Simulation summary

[r2SCAN+rVV10] amorphous Zn51Ga49 oxide (remark: a learned potential made the glass): harmonic cV at 500 K = 0.575 J/(g K), harmonic cV at 600 K = 0.593 J/(g K)
[r2SCAN] Rb2ZrH6 in Ama2: me*[010] = 1.1 m_0, me* along a = 1.3 m_0, me*[001] = 3.5 m_0
[r2SCAN] orthorhombic PdZnMgO4 in Imma: conduction-band density-of-states effective mass = 1.7 m_0, NC (300 K) = 5.7e+19 cm^-3, splitting between the lowest and second-lowest conduction bands = 0.00 eV, hole mass = 2.2 m_0, density-of-states mass md* for holes = 2.5 m_0, Nv at 300 K = 9.8e+19 cm^-3
[r2SCAN+D3(BJ)-ATM] TaNbW6 in Cmmm, neutral C interstitial, 32-atom cell, from the pure elements: defect formation enthalpy ΔHf = 1.08 eV
[r2SCAN] rhombohedral Ag4Pt in R-3m: spectral reflectance R(λ) at 450 nm = 58 %, spectral reflectance R(λ) at 550 nm = 68 %, spectral reflectance R(λ) at 633 nm = 79 %, spectral reflectance R(λ) at 650 nm = 80 %
[PET-MAD-S 1.6+D3(BJ) (machine-learned potential)] cubic GaOsNbMg in F-43m: modulus of rigidity (Hill average) = 84.37 GPa, E_VRH = 221.3 GPa, stiffness matrix element C11 = 265.1 GPa, stiffness matrix element C12 = 161.0 GPa, stiffness matrix element C44 = 116.6 GPa, ν (Hill average) = 0.311
[r2SCAN] orthorhombic InZn2Pt2PdZr3 in Amm2: Zr 4d PDOS per atom integrated over occupied states = 3.1, EF-referenced center of mass of the occupied Zr 4d partial DOS = -2.52 eV, Pd 4d PDOS per atom integrated over occupied states = 9.4, EF-referenced center of mass of the occupied Pd 4d partial DOS = -3.54 eV, Pt 5d PDOS per atom integrated over occupied states = 8.9, EF-referenced center of mass of the occupied Pt 5d partial DOS = -4.08 eV
[PET-MAD-S 1.6 (machine-learned potential)] Hf2ZrSnSe8 in P3m1, Sb substituting for Se (site 2 of 8), 1 in 24 (remark: doubtful: it includes the strain energy of another functional's geometry): substitution energy E_sub = 2.65 eV
[r2SCAN] hexagonal Ga2PdMg3Y3 in P-62m, (11-20) surface plane, terminated by half a plane of Mg, with 2 Y beneath: work function = 2.81 eV
[r2SCAN] hexagonal IrTiSc in P-62m: interband imaginary permittivity ε″ at 3 eV = 16, interband imaginary permittivity ε″ at 5 eV = 10
[HSE06+D3] cubic PbF2 in Fm-3m: Debye temperature = 231 K; vs measured: Debye temperature = 221.2 K (fluorite, 300 K, from elastic constants, from room-temperature elastic constants, Hill average, ultrasonic pulse)
[HSE06 with spin–orbit coupling] SrCaZnAsP in Cmc21, electrons: maximum PF/τ at 300 K = 3.9 ×10¹⁰ W/(m K² s), maximum PF/τ at 600 K = 13 ×10¹⁰ W/(m K² s), maximum PF/τ at 900 K = 25 ×10¹⁰ W/(m K² s)
[r2SCAN] triclinic Cu15Y5Ba10O33 in P-1: V/N = 13.9 A^3/atom
[HSE06] orthorhombic CdGeAsP in I2_12_12_1, aluminum incorporated on the germanium sublattice: acceptor ionization energy (0/1−) = 0.02 eV, (0/1−) charge transition level below the CBM = 1.03 eV
[r2SCAN+U] trigonal CrAcTeO6 in P312: nearest-neighbour Te–O distance = 1.93 angstrom, nearest-neighbour Cr–O distance = 1.99 angstrom, nearest-neighbour Ac–O distance = 2.53 angstrom
[LDA] hexagonal GaAuZr in P6_3mc: near-Fermi-level density of states (DOS, window half-width ≈ 0.2 eV) = 0.316 states/eV per atom